compound; symmetry; method; result
cubic Be7MgC4; P-43m; r2SCAN+D3(BJ); "volume of the unit cell 90.24 Å³; number of atoms in the cell 12"
cubic InSn3N; Pm-3m; r²SCAN; "volume of the unit cell (5 atoms) 111.4 Å³; volume per atom 22.29 Å³"
orthorhombic SnNiAg2S4; Fmm2; PBEsol; "volume of the unit cell 673.8 Å³; number of formula units Z 4"
monoclinic PtIr2RuW; C2/m; r²SCAN; "volume of the unit cell 580.4 Å³; number of atoms in the cell 40"
monoclinic SnNa2Se3; P2_1/c; r2SCAN+rVV10; "volume of the unit cell 655.7 Å³; number of atoms in the cell 24"
cubic PdOsAs; F-43m; SOGGA; "volume of the unit cell (Z = 4) 187.1 Å³; volume per atom 15.60 Å³"
hexagonal CuPt4Sb3; P6_3/mmc; r2SCAN+rVV10; volume of the unit cell (Z = 6) 900.5 Å³
trigonal InBN2; P3m1; rev-vdW-DF2; "volume of the unit cell 157.7 Å³; number of formula units Z 3"
cubic GaPtTiLi; F-43m; PBEsol; "volume of the unit cell 223.0 Å³; number of formula units Z 4"
InSc2AlN4; P2/m; r²SCAN; "volume of the unit cell (8 atoms) 88.18 Å³; volume per atom 11.02 Å³"
orthorhombic SrSi6; Cmcm; r²SCAN; volume of the unit cell (28 atoms) 539.8 Å³
tetragonal GaYGe; I4_1md; r²SCAN; "volume of the unit cell (12 atoms) 247.1 Å³; volume per atom 20.59 Å³"
orthorhombic CuSmBaS3; Cmcm; r2SCANh; "volume of the unit cell (Z = 4) 573.8 Å³; volume per atom 23.91 Å³"
L10 AlTi; -; HSE06; "volume of the unit cell 32.06 Å³; number of atoms in the cell 2"
tetragonal RhCrTeO6; P-42_1m; r2SCAN+U; "volume of the unit cell 192.1 Å³; number of formula units Z 2"
Pb2HfSnO6; P4/mmm; CHGNet 0.3.0 (machine-learned potential); "volume of the unit cell (Z = 1) 142.2 Å³; volume per atom 14.22 Å³"